Compound & Symmetry & Functional & Slope of ln(magnetic moment) vs. ln(volume) & Bulk modulus [GPa] \\
\hline
IrMgO4 & P2_1/c, #14 & r2SCAN meta-GGA & 1.10 & 167 \\